Simulation summary

At the DFT-r2SCAN level, a (001)-oriented surface of Na6(PO4)2·H2O (space group C2/c, No. 15) (outermost layer O, subsurface Na, from the bulk band edges) shows a CBM depth below vacuum of 0.3 eV.